Computed values

crystal  symmetry  theory  remark  result
monoclinic strontium metatantalate  C2/m  vdW-DF2  -  unit cell volume (Z = 2) 281.8 Å³
orthorhombic Au7AgCuSn3  Imm2  MACE-MPA-0 (machine-learned potential)  -  cell volume V 458.2 Å³; number of formula units Z 2; volume per atom 19.09 Å³
cubic RhPSe  P213  DFT-PBEsol  -  volume of the conventional unit cell 192.9 Å³; number of atoms in the cell 12
trigonal Al3AsSb2  P3m1  PET-OMat-S (machine-learned potential)  -  unit cell volume 335.3 Å³; number of formula units Z 2
cubic TiPdNiSn  F-43m  DFT-r2SCAN  -  volume of the unit cell (Z = 4) 245.4 Å³; volume per atom 15.34 Å³
hexagonal ZrFe6Ge6  P6/mmm  DFT-r2SCAN  not the ground state; doubtful  unit cell volume 181.7 Å³; number of formula units Z 1
rhombohedral diantimony trisulfide  R-3c  MACE-MPA-0 (machine-learned potential)  -  unit-cell volume (hexagonal axes) 853.9 Å³; number of atoms in the cell 30
tetragonal RuIr4  I4/m  PET-OMAD-S (machine-learned potential)  -  unit cell volume 139.0 Å³; number of formula units Z 2; volume per atom 13.90 Å³
trigonal In4PAsSb2  P3m1  AM05  -  unit cell volume 246.8 Å³; number of atoms in the cell 8
rhombohedral SrHgS2  R-3m  DFT-r2SCAN  -  unit cell volume (hexagonal axes, Z = 3) 406.7 Å³
hexagonal hafnium diboride  -  DFT-r2SCAN  -  unit cell volume (3 atoms) 29.57 Å³; volume per atom 9.858 Å³
rhombohedral K2SnTeO6  R3  DFT-r2SCAN  -  cell volume (hexagonal axes) 464.7 Å³; number of formula units Z 3
orthorhombic titanium(IV) oxide  Pnma  DFT-PBE  -  unit-cell volume 203.8 Å³; number of atoms in the cell 12
orthorhombic CaTiO3  Pnma  rigid-ion Morse (force field)  -  unit cell volume (20 atoms) 224.7 Å³
Co3Al4  C2/m  DFT-PBEsol  -  unit cell volume (Z = 2) 177.0 Å³
orthorhombic In4AlB3Sb4As4  Imm2  PET-OMat-S (machine-learned potential)  -  volume of the unit cell 802.4 Å³; number of formula units Z 2